DFT results

Compound	Symmetry	Functional	Result
hexagonal MnTa3S6 (manganese tantalum sulfide)	#182	DFT (r2SCAN)	ρλ along the worst axis 144 ×10⁻¹⁶ Ω m²; degree of transport spin polarisation 35 %
orthorhombic Ni-Ir compound NiIr2	#71	DFT (r2SCAN)	ρλ along the worst axis 6.75 ×10⁻¹⁶ Ω m²
hexagonal Nb4GeC2S	#187	DFT (r2SCAN)	ρλ along the worst axis 12.9 ×10⁻¹⁶ Ω m²
orthorhombic Sc-Ir compound Sc2Ir	#62	DFT (r2SCAN)	ρλ along the worst axis 20.1 ×10⁻¹⁶ Ω m²
tetragonal Y-Sc-Ir compound YScIr2	#123	DFT (r2SCAN)	ρλ along the worst axis 21.9 ×10⁻¹⁶ Ω m²
SrMgSi2	Pnma	DFT (r2SCAN)	ρλ along the worst axis 72.5 ×10⁻¹⁶ Ω m²
Ca3PtAu	P21/c	DFT (r2SCAN)	ρλ along the worst axis 41.8 ×10⁻¹⁶ Ω m²
orthorhombic Tl2PdSe2 (thallium palladium selenide)	#55	r²SCAN+rVV10	ρλ along the worst axis 433 ×10⁻¹⁶ Ω m²
Y4S3	C2/m	DFT (r2SCAN)	ρλ along the worst axis 32.8 ×10⁻¹⁶ Ω m²
trigonal Ba3Bi2ZnO9 (barium bismuth zinc oxide)	#164	DFT (r2SCAN)	ρλ along the worst axis 205 ×10⁻¹⁶ Ω m²
orthorhombic Sr3Pd2Sb3 (strontium palladium antimonide)	#63	r²SCAN+rVV10	ρλ along the worst axis 56.4 ×10⁻¹⁶ Ω m²
tetragonal Sr-Zn-Ga compound Sr2Zn5Ga3	#115	DFT (r2SCAN)	ρλ along the worst axis 19.5 ×10⁻¹⁶ Ω m²
hexagonal Ba-Ni-Al compound BaNi3Al2	#191	DFT (r2SCAN)	ρλ along the worst axis 33.4 ×10⁻¹⁶ Ω m²
monoclinic La3Al2Ge4 (lanthanum aluminum germanide)	#12	DFT (r2SCAN)	ρλ along the worst axis 32.8 ×10⁻¹⁶ Ω m²
CePd3In2	Pnma	DFT (r2SCAN)	ρλ along the worst axis 43.3 ×10⁻¹⁶ Ω m²
orthorhombic Sr-Ni-Zn compound SrNi5Zn7	#44	DFT (r2SCAN)	ρλ along the worst axis 31.0 ×10⁻¹⁶ Ω m²
rhombohedral La-Pd-Au-Zn compound LaPdAuZn	#160	DFT (r2SCAN)	ρλ along the worst axis 21.8 ×10⁻¹⁶ Ω m²
monoclinic Ba3Y4Te8 (barium yttrium telluride)	#12	r²SCAN+rVV10	ρλ along the worst axis 43.1 ×10⁻¹⁶ Ω m²
Na2CuSb2	C2/m	r²SCAN+rVV10	ρλ along the worst axis 52.8 ×10⁻¹⁶ Ω m²
orthorhombic Ba-In-Sn compound BaIn4Sn2	#65	DFT (r2SCAN)	ρλ along the worst axis 24.1 ×10⁻¹⁶ Ω m²
orthorhombic Fe-Ru compound FeRu5	#38	DFT (r2SCAN)	ρλ along the worst axis 13.2 ×10⁻¹⁶ Ω m²
orthorhombic Ag-Au-In compound Ag3Au3In2	#47	DFT (r2SCAN)	ρλ along the worst axis 10.9 ×10⁻¹⁶ Ω m²
orthorhombic Ca-Y-In compound Ca5YIn6	#71	DFT (r2SCAN)	ρλ along the worst axis 17.3 ×10⁻¹⁶ Ω m²
Sc4SeS3	Cmmm	DFT (r2SCAN)	ρλ along the worst axis 22.4 ×10⁻¹⁶ Ω m²